Computed values

compound & symmetry & theory & result \\
\hline
C6H10N4 & P21/c & r2SCAN+rVV10 & electron effective mass for density of states calculations 6.2 m₀; conduction-band effective DOS at 300 K 3.9e+20 per cm³; energy offset of the second conduction band from the first 0.00 eV; hole effective mass 2.3 m₀; DOS effective mass m*$_{DOS}$ (holes) 2.9 m₀; effective density of states in the valence band at 300 K 1.3e+20 per cm³ \\
BaNi2S4 & P21/m & r2SCAN meta-GGA & electron effective mass for density of states calculations 2.3 m₀; conduction-band effective DOS at 300 K 8.9e+19 per cm³; energy offset of the second conduction band from the first 0.29 eV; hole effective mass 3.3 m₀; DOS effective mass m*$_{DOS}$ (holes) 3.7 m₀; effective density of states in the valence band at 300 K 1.8e+20 per cm³ \\
PbCrReO$_{6}$ & P312, #149 & r2SCAN+U & electron effective mass for density of states calculations 6.6 m₀; conduction-band effective DOS at 300 K 4.3e+20 per cm³; energy difference from the first conduction band to the next with the same spin 0.00 eV; hole effective mass 0.67 m₀; DOS effective mass m*$_{DOS}$ (holes) 0.64 m₀; effective density of states in the valence band at 300 K 1.3e+19 per cm³ \\
Cu$_{3}$PO$_{4}$ & P$\bar{3}$m1, #164 & r2SCAN meta-GGA & electron effective mass for density of states calculations 1.2 m₀; conduction-band effective DOS at 300 K 3.5e+19 per cm³; energy offset of the second conduction band from the first 1.22 eV; hole effective mass 3.7 m₀; DOS effective mass m*$_{DOS}$ (holes) 10 m₀; effective density of states in the valence band at 300 K 8.4e+20 per cm³ \\
DyTmAg2Te4 & Cmm2 & r2SCAN+rVV10 & electron effective mass for density of states calculations 0.97 m₀; conduction-band effective DOS at 300 K 2.4e+19 per cm³; energy offset of the second conduction band from the first 0.08 eV; hole effective mass 0.43 m₀; DOS effective mass m*$_{DOS}$ (holes) 0.42 m₀; effective density of states in the valence band at 300 K 6.8e+18 per cm³ \\
Ga$_{2}$GeV$_{12}$S$_{24}$ & Imm2, #44 & r2SCAN meta-GGA & electron effective mass for density of states calculations 1.9 m₀; conduction-band effective DOS at 300 K 6.4e+19 per cm³; energy difference from the first conduction band to the next with the same spin 0.01 eV; spin splitting between the conduction band edges 0.27 eV; hole effective mass 4.3 m₀; DOS effective mass m*$_{DOS}$ (holes) 3.1 m₀ \\
CsBSe$_{3}$ & Cc, #9 & r2SCAN+rVV10 & electron effective mass for density of states calculations 2.8 m₀; conduction-band effective DOS at 300 K 1.2e+20 per cm³; energy offset of the second conduction band from the first 0.00 eV; hole effective mass 1.4 m₀; DOS effective mass m*$_{DOS}$ (holes) 2.0 m₀; effective density of states in the valence band at 300 K 7.1e+19 per cm³ \\
tetragonal Rb$_{2}$KInF$_{6}$ & - & r2SCAN meta-GGA & electron effective mass for density of states calculations 0.57 m₀; conduction-band effective DOS at 300 K 1.1e+19 per cm³; energy offset of the second conduction band from the first 3.23 eV; hole effective mass 6.9 m₀; DOS effective mass m*$_{DOS}$ (holes) 26 m₀; effective density of states in the valence band at 300 K 3.4e+21 per cm³ \\